First-principles data

Q: What does r²SCAN give for the Ni 2p core level of Ni7PtSi8 in P-1 (reference: NiAl, in space group 221)?
A: The XPS binding energy referenced to EF is 853.55 eV, the binding energy shift ΔEB is 0.75 eV, the initial-state component of the XPS chemical shift is 0.74 eV and the core-hole screening contribution to the binding energy shift is 0.01 eV.